Formula & Space group & Theory & Result \\
\hline
LiGaTe2 & R-3m & SCAN & unit-cell volume (hexagonal axes, Z = 3) 294.8 Å³ \\
RuCu$_2$Al$_6$ & I4/mmm & PET-OMAD-S (machine-learned potential) & unit cell volume 287.9 Å³; number of atoms in the cell 18 \\
ordered Rb$_2$KAu$_2$Br$_{0.5}$Cl$_{0.5}$ & Imm2 & mBEEF & unit cell volume (24 atoms) 842.3 Å³ \\
Sn$_2$Ge$_5$Si & Pm & SCAN & cell volume 404.8 Å³; number of formula units Z 2; volume per atom 25.30 Å³ \\
Sc$_2$NiCu$_6$ & C2/m & r2SCAN & volume of the conventional unit cell (Z = 2) 240.8 Å³ \\
InGaPAs & Pmm2 & PBEsol & unit-cell volume 95.77 Å³; number of formula units Z 1 \\
Ti$_3$AlC & Pm$\bar{3}$m & PBE & unit-cell volume (Z = 1) 72.95 Å³; volume per atom 14.59 Å³ \\
Cs2AgAuBr6 & Fm-3m & r2SCAN+rVV10 & unit cell volume (40 atoms) 1238 Å³; volume per atom 30.95 Å³ \\
L12 TiPd3 & Pm-3m & HSE12s & unit cell volume 58.40 Å³; number of atoms in the cell 4; volume per atom 14.60 Å³ \\
λ-MnO$_2$ & - & r2SCAN+U & conventional cell volume 525.6 Å³; number of formula units Z 16; volume per atom 10.95 Å³ \\
SrCu3Sn4O12 & Im-3 & r2SCAN+U+rVV10 & unit cell volume (40 atoms) 452.4 Å³ \\
Ca3AsBi & Pm-3m & PBEsol & conventional cell volume 161.8 Å³; number of formula units Z 1 \\